First-principles data

compound; symmetry; theory; magnetic moment [μB/formula unit]
cubic CsKO; P213; r2SCAN+rVV10; 0.00
orthorhombic Zr6CoRh2; Amm2; r2SCAN meta-GGA; 0.00
tetragonal LaAgF4; P4/mmm; r2SCAN meta-GGA; 0.00
triclinic Nb2SeO6; P-1; r2SCAN+rVV10; 0.00
Cu2ZnTiS4; I-4; HSE06 hybrid DFT; 0.00
tetragonal FeAs; I4/mmm; r2SCAN+rVV10; 0.00
tetragonal Hf2Te; P4/nmm; r2SCAN meta-GGA; 0.00
orthorhombic K2NiInF7; Ima2; r2SCAN meta-GGA; 0.00